{"compound": "rhombohedral Sr₃DyRhO₆", "space_group": "R-3c", "method": "DFT-r2SCAN", "mean electron mass [electron masses]": 5.10}